Simulation summary

| Compound | Space group | Theory | Result | observed |
|---|---|---|---|---|
| V$_{2}$MoCo | P4/mmm | DFT-r2SCAN | energy above the ground-state hull 40 meV per atom; cohesive energy 5.03 eV atom⁻¹; electronic DOS g(E$_{F}$) 0.66 per eV per atom; unrenormalized Sommerfeld coefficient γ$_{0}$ 6.20 mJ/(mol K²); mass density 8.10 g/cm³ | - |
| ScPd6Au | P4/mmm | DFT-r2SCAN | energy above the ground-state hull 18 meV per atom; cohesive energy 4.48 eV atom⁻¹; electronic DOS g(E$_{F}$) 0.86 per eV per atom; unrenormalized Sommerfeld coefficient γ$_{0}$ 16.16 mJ/(mol K²); mass density 11.7 g/cm³; heat of formation with spin-orbit effects included -0.476 eV atom⁻¹ | - |
| NiPt$_{2}$Co | P4/mmm | PBEsol+DMFT | Sommerfeld coefficient 78.76 mJ/(mol K²) | - |
| CaAu$_{4}$Zn$_{2}$Ga | R$\bar{3}$m | DFT-r2SCAN | energy above the ground-state hull 101 meV per atom; cohesive energy 3.06 eV atom⁻¹; electronic DOS g(E$_{F}$) 0.34 per eV per atom; unrenormalized Sommerfeld coefficient γ$_{0}$ 6.32 mJ/(mol K²); mass density 11.43 g/cm³; heat of formation with spin-orbit effects included -0.369 eV atom⁻¹ | - |
| Pd$_{3}$Ga$_{7}$ (Pd → Co substitution at 2 of 6 Pd sites) | - | DFT-r2SCAN | volumetric change from elements to compound -7.83 %; enthalpy of formation -0.3167 eV/atom; energy relative to competing phases 0.0380 eV/atom | - |
| BaRh$_{2}$GaAs | I4mm | PBEsol+DMFT | Sommerfeld coefficient 3.560 mJ/(mol K²) | - |
| Er$_{2}$Ni$_{12}$P$_{7}$ | P$\bar{6}$ | DFT-r2SCAN | energy above the ground-state hull 0.0 meV per atom; electronic DOS g(E$_{F}$) 0.47 per eV per atom; unrenormalized Sommerfeld coefficient γ$_{0}$ 23.3 mJ/(mol K²); mass density 8.22 g/cm³ | - |
| FeNiZn4Ag2 | P4/mmm | PBEsol+DMFT | Sommerfeld coefficient 64.712 mJ/(mol K²) | - |
| BaAu$_{2}$GeSe$_{3}$S | P1 | r2SCAN+rVV10 | isochoric heat capacity C$_{V}$ at T = 50 K 92.0 J/(mol K); isochoric heat capacity C$_{V}$ at T = 100 K 142.4 J/(mol K); isochoric heat capacity C$_{V}$ at T = 200 K 179.2 J/(mol K); isochoric heat capacity C$_{V}$ at T = 298 K 189.6 J/(mol K); isochoric heat capacity C$_{V}$ at T = 600 K 196.8 J/(mol K); isochoric heat capacity C$_{V}$ at T = 1000 K 198.4 J/(mol K) | - |
| Ta$_{2}$VN$_{3}$ | Cm | PBEsol+DMFT | Sommerfeld coefficient 0.936 mJ/(mol K²) | - |
| La$_{2}$Ru$_{5}$Ga$_{9}$ | I4/mmm | DFT-r2SCAN | energy above the ground-state hull 3 meV per atom; cohesive energy 4.58 eV atom⁻¹; electronic DOS g(E$_{F}$) 0.25 per eV per atom; unrenormalized Sommerfeld coefficient γ$_{0}$ 9.6 mJ/(mol K²); mass density 8.82 g/cm³ | - |
| LaFeAl3 | Pm-3m | DFT-r2SCAN | energy above the ground-state hull 89 meV per atom; cohesive energy 4.21 eV atom⁻¹; electronic DOS g(E$_{F}$) 0.24 per eV per atom; unrenormalized Sommerfeld coefficient γ$_{0}$ 2.85 mJ/(mol K²); mass density 4.75 g/cm³ | - |
| GaAl$_{4}$Sb$_{5}$ | Imm2 | r2SCAN+rVV10 | isochoric heat capacity C$_{V}$ at T = 50 K 78 J/(mol K); isochoric heat capacity C$_{V}$ at T = 100 K 144 J/(mol K); isochoric heat capacity C$_{V}$ at T = 200 K 208 J/(mol K); isochoric heat capacity C$_{V}$ at T = 298 K 229 J/(mol K); isochoric heat capacity C$_{V}$ at T = 600 K 244 J/(mol K); isochoric heat capacity C$_{V}$ at T = 1000 K 247 J/(mol K) | - |
| ScTiAu2 | P4/mmm | PBEsol+DMFT | Sommerfeld coefficient 23.528 mJ/(mol K²) | - |
| V$_{3}$Rh | Pm$\bar{3}$n | DFT-r2SCAN | isochoric heat capacity C$_{V}$ at T = 50 K 12.4 J/(mol K); isochoric heat capacity C$_{V}$ at T = 100 K 47.6 J/(mol K); isochoric heat capacity C$_{V}$ at T = 200 K 80.8 J/(mol K); isochoric heat capacity C$_{V}$ at T = 298 K 90.4 J/(mol K); isochoric heat capacity C$_{V}$ at T = 600 K 97.2 J/(mol K); isochoric heat capacity C$_{V}$ at T = 1000 K 98.8 J/(mol K) | - |
| WV$_{3}$S$_{2}$Se$_{6}$ | P3m1 | PBEsol+DMFT | Sommerfeld coefficient 45.62 mJ/(mol K²) | - |
| LiGaW$_{2}$O$_{8}$ | P2/c | DFT-r2SCAN | isochoric heat capacity C$_{V}$ at T = 50 K 28 J/(mol K); isochoric heat capacity C$_{V}$ at T = 100 K 83 J/(mol K); isochoric heat capacity C$_{V}$ at T = 200 K 170 J/(mol K); isochoric heat capacity C$_{V}$ at T = 298 K 218 J/(mol K); isochoric heat capacity C$_{V}$ at T = 600 K 272 J/(mol K); isochoric heat capacity C$_{V}$ at T = 1000 K 289 J/(mol K) | - |
| Y$_{6}$BiSb$_{5}$ | C2/m | r2SCAN+rVV10 | energy above the ground-state hull 0.0 meV per atom; cohesive energy 4.91 eV atom⁻¹; electronic DOS g(E$_{F}$) 0.12 per eV per atom; unrenormalized Sommerfeld coefficient γ$_{0}$ 3.2 mJ/(mol K²); mass density 6.27 g/cm³; heat of formation with spin-orbit effects included -1.359 eV atom⁻¹ | - |
| Mg$_{3}$Pt$_{12}$Sb | P4/mmm | DFT-r2SCAN | energy above the ground-state hull 20 meV per atom; cohesive energy 5.27 eV atom⁻¹; electronic DOS g(E$_{F}$) 0.74 per eV per atom; unrenormalized Sommerfeld coefficient γ$_{0}$ 27.8 mJ/(mol K²); mass density 16.98 g/cm³; heat of formation with spin-orbit effects included -0.497 eV atom⁻¹ | - |
| rocksalt lithium hydride (LiH) | - | DFT-r2SCAN | vibrational entropy at 50 K 0.2 J/(mol K); vibrational entropy at 100 K 2.0 J/(mol K); vibrational entropy at 200 K 9.8 J/(mol K); vibrational entropy at 298 K 18.6 J/(mol K); vibrational entropy at 600 K 42.6 J/(mol K); vibrational entropy at 1000 K 64.8 J/(mol K) | standard entropy 20 J/(mol K) (298.15 K) |
| Y$_{3}$In$_{2}$Ga$_{2}$ | C2/m | DFT-r2SCAN | energy above the ground-state hull 52 meV per atom; cohesive energy 3.92 eV atom⁻¹; electronic DOS g(E$_{F}$) 0.63 per eV per atom; unrenormalized Sommerfeld coefficient γ$_{0}$ 10.43 mJ/(mol K²); mass density 6.04 g/cm³ | - |
| Pd$_{8}$In$_{2}$S | P4/mmm | DFT-r2SCAN | energy above the ground-state hull 5 meV per atom; cohesive energy 4.14 eV atom⁻¹; electronic DOS g(E$_{F}$) 0.31 per eV per atom; unrenormalized Sommerfeld coefficient γ$_{0}$ 8.0 mJ/(mol K²); mass density 10.62 g/cm³ | - |
| YBi$_{2}$Cu$_{2}$O$_{4}$Te$_{2}$ | I4/mmm | r2SCAN+rVV10 | energy above the ground-state hull 0.0 meV per atom; cohesive energy 4.62 eV atom⁻¹; electronic DOS g(E$_{F}$) 0.17 per eV per atom; unrenormalized Sommerfeld coefficient γ$_{0}$ 4.4 mJ/(mol K²); mass density 7.96 g/cm³; heat of formation with spin-orbit effects included -1.439 eV atom⁻¹ | - |
| Mn$_{6}$N | P$\bar{3}$1m | PBEsol+DMFT | Sommerfeld coefficient 29.491 mJ/(mol K²) | - |